First-principles data

CoMgBO4 [Pnma, #62], point defect N_O, crystallographic site 4c, frac. coords. [0.42, 0.25, 0.25] / HSE06 / (0/-) charge transition level above the VBM: 2.43 eV / (0/-) charge transition level below the CBM: 1.97 eV
Nb2Cs5S4Cl9 [Immm, #71], point defect Se_Cl, 8l Wyckoff site, x = 0, y = 0.25, z = 0.13 / r2SCAN+rVV10 with HSE06 band edges (remark: further charges may be stable) / (0/-) charge transition level above the VBM: 1.51 eV / (0/-) charge transition level below the CBM: 1.18 eV
ordered SrSe0.75S0.25 [R-3m, #166], point defect H_i / DD-RSH-CAM / (+/-) charge transition level above the VBM: 2.35 eV / (+/-) charge transition level below the CBM: 1.43 eV
Sc2SrF8 [C2/m, #12], point defect Sc_i / HSE06 / (3+/2+) charge transition level above the VBM: 6.20 eV / (3+/2+) charge transition level below the CBM: 1.91 eV / (2+/+) charge transition level above the VBM: 7.21 eV / (2+/+) charge transition level below the CBM: 0.90 eV / (+/0) charge transition level above the VBM: 7.55 eV / (+/0) charge transition level below the CBM: 0.55 eV
CuHgSeBr [Pmma], interstitial Br / HSE06 / (+/0) charge transition level above the VBM: 0.38 eV / (+/0) charge transition level below the CBM: 1.43 eV / (0/-) charge transition level above the VBM: 1.33 eV / (0/-) charge transition level below the CBM: 0.49 eV
CaP (calcium monophosphide) [P-62m, #189], point defect Ge_P, 4h (1/3, 2/3, z) site with z = 0.2 / r2SCAN with HSE06 band edges / (+/0) charge transition level above the VBM: 0.15 eV / (+/0) charge transition level below the CBM: 0.86 eV / (0/-) charge transition level above the VBM: 0.53 eV / (0/-) charge transition level below the CBM: 0.48 eV
ordered ZnTe0.75Se0.25 [P-43m, #215], point defect Al_Zn / r2SCAN+rVV10 with HSE06 band edges (remark: further charges may be stable) / (+/0) charge transition level above the VBM: 2.07 eV / (+/0) charge transition level below the CBM: 0.02 eV
MgCd4Te5 [I-4m2], Li on Mg's site / DD-RSH-CAM (remark: further charges may be stable) / (+/-) charge transition level above the VBM: 0.25 eV / (+/-) charge transition level below the CBM: 2.05 eV